Simulation summary

1. BeCd3Se2Te2 (Pmm2, orthorhombic): SG4 B0 51 GPa
2. Au4Ag3CdIn (Cm, monoclinic): PBEsol B0 129 GPa
3. Ga4AlBN6 (R3, rhombohedral): r2SCAN B0 216 GPa
4. Li2CdGeS4 (I-42m, tetragonal): PBEsol B0 44 GPa